Calculated properties

Q: What does DFT-HSE06 give for VCr7 intermetallic (#123)?
A: The lowest q = 0 optical phonon frequency ν_opt (minus sign if imaginary) is 195.2 cm⁻¹.

Task: estimate the DFT-HSE06 result for magnesium vanadium oxide (MgV4O9) (#85).
Answer: highest V on-site moment magnitude within atom-centered spheres 0.71 Bohr magnetons

Task: estimate the PET-OMat-S (machine-learned potential) result for AlPt2Mn2Ti2Ge (#115).
Answer: second-order elastic constant C44 77.88 GPa, VRH Poisson's ratio 0.359, longitudinal sound speed in the polycrystalline material 4.890 km/s, polycrystalline transverse sound velocity 2.293 km/s and elastic-constant Debye temperature TD 319.8 K

Q: What does r²SCAN+rVV10 give for C20H15I2NO (#2)?
A: The computed minimum direct band gap with spin-orbit coupling is 3.74 eV.

Q: What does DFT-r2SCAN give for non-crystalline BCNH (atomic ratio B:C:N:H = 44:7:41:8, ρ = 2.928 g/cm³) (remark: a learned potential made the glass)?
A: The static dielectric constant is 8.20.

Task: estimate the DFT-HSE06 result for Al2CaTeO6 (#15).
Answer: computed smallest direct gap 4.54 eV, computed E_gap with SO coupling 4.48 eV and computed minimum direct band gap with spin-orbit coupling 4.51 eV

Q: What does DFT-r2SCAN give for thortveitite-type In2Ge2O7 (C2/m)?
A: The compression modulus is 150 GPa.

Task: estimate the r²SCAN+SOC result for zirconium copper phosphide (ZrCu2P2) (#164) (remark: The undoped crystal's own electrons and holes change the coefficient by 10 μV/K or more up to 10²¹ per cm³ at 300 K, up to 10²¹ at 600 K and up to 10²¹ at 900 K, and the second set's often at heavier doping and lower temperature too. Those values, of which some even have their sign reversed, hang on the overlap, and on giving electrons and holes the same relaxation time. r2SCAN can close a real gap. HSE06 gives these bands no gap).
Answer: S_undoped(300 K) -2 μV/K, S_undoped(600 K) -3 μV/K and S_undoped(900 K) -3 μV/K

Task: estimate the DFT-r2SCAN result for Ca8Pt2Cu intermetallic (#8).
Answer: compression modulus 30 GPa

Task: estimate the DFT-r2SCAN result for Sc8PSe3S4 (#166).
Answer: minimum Sc–S interatomic distance 2.57 Å, minimum Sc–P interatomic distance 2.60 Å and minimum Sc–Se interatomic distance 2.75 Å

Task: estimate the DFT-r2SCAN result for Ti2Ni3PdAl2 intermetallic (#115).
Answer: CIELAB lightness L* 74, a* (CIELAB colour) 0.00, b* -2 and chroma in the CIE L*a*b* colour space 2

Q: What does DFT-r2SCAN give for CsGdMo2O8 (P2/c) (at 600 K)?
A: The median phonon group velocity (heat-carrying modes, κ_max direction) is 1.4 km/s and the κ-weighted median phonon lifetime for transport along the most conductive direction is 0.42 ps.

Q: What does r²SCAN+SOC give for magnesium rhenium hydride (Mg3ReH7) (#194)?
A: The spin splitting ΔEVB is 0.00 meV, the valence-band spin-splitting constant is 0.00 eV Å, the conduction-band spin splitting is 0.00 meV and the CB spin-splitting coefficient α is 0.00 eV Å.

Task: estimate the r²SCAN+rVV10 result for Pmmn Cu3Al(100) on P63/mmc V2AlC(0001), fit 2.
Answer: W_sep 4.31 J/m^2, shortest interatomic distance across the interface 2.44 Å and contact potential difference Φ(Cu3Al) − Φ(V2AlC) 0.0328 eV

Q: What does DFT-r2SCAN give for platinum on a lattice site neighboring arsenic on a lattice site in Si?
A: The E(+1/0) - E_VBM is 0.39 eV and the E(0/-1) - E_VBM is 0.81 eV.

Task: estimate the DFT-r2SCAN result for an electron trapped by its own lattice distortion in Ba(ClO3)2·H2O (#15).
Answer: EST 2.62 eV, energy level below the conduction band minimum 5.55 eV, lattice distortion energy 2.93 eV and hopping barrier 1.41 eV

Q: What does HSE06+SOC give for negative charge carriers (e⁻) in magnesium mercury selenide (MgHg2Se3) (#44)?
A: The Seebeck coefficient (1e+18 cm⁻³ doping, 900 K) is -342 μV/K and the Seebeck coefficient (1e+19 cm⁻³ doping, 900 K) is -166 μV/K.

Task: estimate the r²SCAN+rVV10 result for cesium potassium sodium antimonide (CsKNaSb) (#164) (evaluated at temperature T = 300 K).
Answer: third- to second-order force ratio F3/F2 in percent at classical thermal displacements 25, 4ph percentage of the scattering rate of heat-carrying modes 11 and percent of lattice heat conduction due to interband phonon tunneling 10

Q: What does DFT-PBEsol give for TiNi2Al (P4/mmm)?
A: The E_f is -0.53 eV atom⁻¹.

Task: estimate the phonons alone in r²SCAN, at 300 K result for K3Tc4O12 (Im-3m) (spin-orbit: if heavy).
Answer: intrinsic (phonon-limited) resistivity ρ at 300 K 7.16 μΩ cm and electron λ_mfp (300 K, r2SCAN, any SOC correction applied) 15.9 nm

Q: What does DFT-r2SCAN give for LaMg2Au4Zn (R-3m)?
A: The C11 is 138 GPa, the C12 is 62.8 GPa, the C13 is 68.6 GPa, the C33 is 107 GPa, the C44 is 19.1 GPa and the C14 is -11.8 GPa.

Q: What does PBE0 give for copper iron oxide (CuFeO3) (#148)?
A: The maximum atomic magnetic moment μ_max is 3.90 Bohr magnetons and the magnetisation μ0M is 0.72 T.

Q: What does DFT-r2SCAN give for Sc5Ru4Ga intermetallic (#123)?
A: The gallium 4p occupation number per atom is 2.4 and the gallium 4p band centre (filled states only, Fermi level at zero) is -2.27 eV.

Task: estimate the r²SCAN+D4 result for strontium gold phosphide (Sr2AuP) (#160) (constrained to the Ba2AuP lattice) (remark: doubtful).
Answer: reciprocal of the direction-averaged inverse hole effective mass 1.653 m0